First-principles data

HfNbB2 in R-3m, on the lattice of HfNbC2 by r²SCAN -> lowest zone-centre optic mode frequency (negative when imaginary) 214.4 cm⁻¹
ordered GaSe<sub>0.25</sub>S<sub>0.75</sub> in Cm, atomically thin sheet, 2 layers by PBE+D3(BJ) -> cleavage energy E<sub>cl</sub> 0.29 J/m2
rock-salt LaSe in Fm-3m by r²SCAN -> room-temperature resistivity 23.4 μΩ-cm [experimental value: resistivity 54.1 μΩ cm]
Ba4AsF11 in I4 by HSE -> calculated lowest direct bandgap 6.36 eV, density ρ 4.97 g cm⁻³, energy relative to the most stable decomposition products 66 meV/atom
B2 RhAl, at 1.5 GPa by PET-OMAD-S (machine-learned potential) -> longitudinal sound velocity v<sub>l</sub> (polycrystalline) 6.334 km/s, polycrystalline transverse sound velocity 3.504 km/s, Debye temperature (elastic) 494.4 K
Ag<sub>3</sub>Ir(CN)<sub>6</sub> in P-31m by r²SCAN -> magnetic moment per atom 0.00 μB per atom
NaCoTiO4 in P-6 by r²SCAN -> ΔH<sub>f</sub> -2.29 eV/atom
CaMg2Bi2 in P-3m1 by GGA-PBEsol -> calculated energy band gap 0.51 eV